Simulation summary

[r2SCAN+D3(BJ)-ATM] SrLaCuTe3 (P21/m), (010) surface, 4.4 Å film: calculated smallest direct gap = 2.179 eV
[r2SCAN+rVV10] triclinic PdAs2F12 (P-1, #2): calculated smallest direct gap = 0.852 eV